First-principles data

At the r²SCAN level, the Ba-La-Fe compound BaLaFe8 [#164] (remark: the magnetic order is undecided) shows a magnetic moment of 0.00 μB/formula unit.